| Formula | Space group | Method | Result |
|---|---|---|---|
| YCo2SiSb | I4mm | rev-vdW-DF2 | net spin moment 0.18 μB/atom |
| CuMnS2 | I-42d | r²SCAN | mean Bader basin volume V_Bader of Cu 13.2 Å3; mean Bader basin volume V_Bader of Mn 12.9 Å3; mean Bader basin volume V_Bader of S 24.9 Å3 |
| NiRh2F12 | P-1 | r2SCAN+U+rVV10 | Rh–F nearest-neighbor distance 1.80 Å; Ni–F nearest-neighbor distance 1.97 Å |
| NbVMoO6 | C2/c | r2SCAN+U shifted to the HSE06 gap | refractive index along the b axis at 589 nm 2.70; refractive index at 589 nm in a direction 32° from the a axis 2.85; refractive index at 33° from [001] at a wavelength of 589 nm 3.39 |
| MnHfSb2O8 | Cmmm | r2SCAN+U | Sb–O nearest-neighbor distance 1.95 Å; Hf–O nearest-neighbor distance 2.05 Å; Mn–O nearest-neighbor distance 2.15 Å |
| HfNi11P | C2/m | r²SCAN | DOS(E_F) (with SOC) 1.02 per eV per atom; binding energy per atom relative to free atoms (SOC included) 4.81 eV/atom |
| C10H8CdCl2N2 | C2/c | HSE | calculated smallest valence-to-conduction band separation at the same k-point 3.83 eV; calculated SOC-corrected band gap 3.74 eV |
| CsPuVI6 | P312 | r2SCAN+U | average QTAIM charge of Cs 0.86 e; average QTAIM charge of Pu 1.80 e; average QTAIM charge of V 1.25 e; average QTAIM charge of I -0.65 e |